- monoclinic Ba2Cu2O3 (#12), neutral v(Ba), Ba-rich growth conditions: r2SCAN meta-GGA E_f 6.65 eV
- Heusler GdAg2In(100) surface, terminated by half a plane of Ag, with GdIn beneath: r2SCAN meta-GGA change in distance of the outermost Ag atoms from the slab midplane on relaxation -0.21 angstrom